compound; symmetry; theory; result
chromium tetraphosphide; C2/c, monoclinic; r2SCAN; "Cr 3d partial density of states at the Fermi level per eV per Cr atom 0.54; P 3p partial density of states at the Fermi level per eV per P atom 0.078"
Ni6RhZn2; C2/m, monoclinic; r2SCAN; "Ni 3d partial density of states at the Fermi level per eV per Ni atom 0.94; Rh 4d partial density of states at the Fermi level per eV per Rh atom 1.03; Zn 3d partial density of states at the Fermi level per eV per Zn atom 0.019"
MgZrNi4; F-43m; r2SCAN; "Zr 4d partial density of states at the Fermi level per eV per Zr atom 0.36; Ni 3d partial density of states at the Fermi level per eV per Ni atom 0.49"
Au2RhY8; C2/m, monoclinic; r2SCAN; "Y 4d partial density of states at the Fermi level per eV per Y atom 0.66; Rh 4d partial density of states at the Fermi level per eV per Rh atom 0.23; Au 5d partial density of states at the Fermi level per eV per Au atom 0.061"
La3Cu3In; Cmcm; r2SCAN; "La 5d partial density of states at the Fermi level per eV per La atom 1.26; La 4f partial density of states at the Fermi level per eV per La atom 0.13; Cu 3d partial density of states at the Fermi level per eV per Cu atom 0.10; In 5s partial density of states at the Fermi level per eV per In atom 0.039; In 5p partial density of states at the Fermi level per eV per In atom 0.67"
BaMgPdZn2; Imm2, orthorhombic; r2SCAN; "Ba 5d partial density of states at the Fermi level per eV per Ba atom 0.79; Pd 4d partial density of states at the Fermi level per eV per Pd atom 0.13; Zn 3d partial density of states at the Fermi level per eV per Zn atom 0.006"
Fe2S3Sb; Pm, monoclinic; r2SCAN; "Fe 3d partial density of states at the Fermi level per eV per Fe atom 0.35; Sb 5s partial density of states at the Fermi level per eV per Sb atom 0.009; Sb 5p partial density of states at the Fermi level per eV per Sb atom 0.082; S 3p partial density of states at the Fermi level per eV per S atom 0.16"
BiNiZn; P2_1/m, monoclinic; r2SCAN; "Ni 3d partial density of states at the Fermi level per eV per Ni atom 0.38; Zn 3d partial density of states at the Fermi level per eV per Zn atom 0.006; Bi 6s partial density of states at the Fermi level per eV per Bi atom 0.028; Bi 6p partial density of states at the Fermi level per eV per Bi atom 0.30"